Calculated properties

With DFT (r2SCAN), we obtain for LiV3O8 (P21/m) a centre of the most intense infrared absorption band of 465 1/cm, an infrared intensity I<sub>IR</sub> of the strongest IR-active phonon of 3227 km/mol, a total integrated IR intensity of 16998 km/mol and a highest polar longitudinal optical phonon frequency of 1065 1/cm.